crystal	symmetry	case	functional	remark	result
glassy (In$_2$O$_3$)$_{0.62}$(Ga$_2$O$_3$)$_{0.38}$	-	-	r²SCAN+rVV10	a learned potential made the glass	density 6.37 g/cm³
ReTeS	F$\bar{4}$3m	-	r²SCAN+rVV10	-	shear modulus 51 GPa; Young's modulus 128 GPa
pyrochlore yttrium dititanate	-	conduction-band electrons	r²SCAN + spin-orbit coupling	-	Seebeck coefficient at 900 K (doping 1e+18 per cm³) -825 μV/K; Seebeck coefficient at 900 K (doping 1e+19 per cm³) -627 μV/K; Seebeck coefficient at 900 K (doping 1e+20 per cm³) -430 μV/K; Seebeck coefficient at 900 K (doping 1e+21 per cm³) -245 μV/K
Pr3Si2S8Br	C2/c	-	r²SCAN	-	field gradient Vzz (Si) -0.85 ×10²¹ V/m²; field gradient's asymmetry (Si) 0.17; field gradient Vzz (Br) -14.1 ×10²¹ V/m²; field gradient's asymmetry (Br) 0.19; quadrupole coupling size (Br) 105 MHz; highest NQR line (Br) 52.8 MHz
UCuBa$_2$O$_6$	I4/m	-	r²SCAN+U	-	Neel temperature 4.2 K; mean field temperature 7.7 K; Curie Weiss temperature 0.96 K; magnon bandwidth 6.2 meV; fastest magnon speed 2.0 km/s
V$_3$As$_2$	P4/m	-	r²SCAN	-	magnetic moment 0.2 μB/atom
ZnSc$_3$Mg	-	slab cut parallel to the (010) plane, t$_{film}$ ≈ 10 Å, surface ∥ parent {001}_tet, Y replacing the outermost Sc	GGA-PBEsol	-	work function 3.2 eV
Y$_2$Cl$_3$ (yttrium sesquichloride)	C2/m	T = 300 K	r²SCAN+rVV10	-	frequency below which heat is carried (50%) 57 cm-1; frequency below which heat is carried (90%) 125 cm-1